Computed values

Formula, Space group, Case, Functional, Result
NpWO6, R-3, -, r2SCAN+U, calculated lowest direct bandgap 1.62 eV
GdVO4, I41/a, -, r2SCAN and HSE06, ε_s 16
alpha-caesium perrhenate, -, at 8 GPa, r2SCAN0, "calculated direct gap E_g,dir 6.724 eV"
Zr2TeSe3, Cc, -, r2SCAN+rVV10, effective mass of holes at 2° to the c-axis 0.17 m₀; m_h* along b 0.29 m₀; m* of holes at 2° from the normal to (100) 4.3 m₀